Calculated properties

- YZrRh (space group Pmmn, #59): DFT-r2SCAN resistivity times mean free path along worst axis 55.0 ×10⁻¹⁶ Ω m²
- BaAu₉Zn₃ (space group C2/m, #12): DFT-r2SCAN resistivity times mean free path along worst axis 16.8 ×10⁻¹⁶ Ω m²
- MoMn₂Ni₉ (space group P4/mmm, #123): DFT-r2SCAN resistivity times mean free path along worst axis 243 ×10⁻¹⁶ Ω m²
- Mg₂RuGe₂ (space group C2/m, #12): DFT-r2SCAN resistivity times mean free path along worst axis 26.7 ×10⁻¹⁶ Ω m²
- Sc₆NiPd₅ (space group Immm, #71): DFT-r2SCAN resistivity times mean free path along worst axis 9.70 ×10⁻¹⁶ Ω m²
- PbTa₃S₆ (space group P6₃/mcm, #193): DFT-r2SCAN resistivity times mean free path along worst axis 549 ×10⁻¹⁶ Ω m²
- ScTi2AuN (space group P4/mmm): DFT-r2SCAN resistivity times mean free path along worst axis 49.9 ×10⁻¹⁶ Ω m²
- La₃Rh₃Sn (space group Cmcm, #63): DFT-r2SCAN resistivity times mean free path along worst axis 29.3 ×10⁻¹⁶ Ω m²
- Mg3Rh4Ge (space group I4/mmm): DFT-r2SCAN resistivity times mean free path along worst axis 14.5 ×10⁻¹⁶ Ω m²
- La₃Si₄ (space group Immm, #71): DFT-r2SCAN resistivity times mean free path along worst axis 38.1 ×10⁻¹⁶ Ω m², spin polarisation of current 4 %
- Sr₂Cu₃AgGa₄ (space group P4̄m2, #115): DFT-r2SCAN resistivity times mean free path along worst axis 24.0 ×10⁻¹⁶ Ω m²
- LaScIr₂Ga₂ (space group P3̄m1, #164): DFT-r2SCAN resistivity times mean free path along worst axis 16.2 ×10⁻¹⁶ Ω m²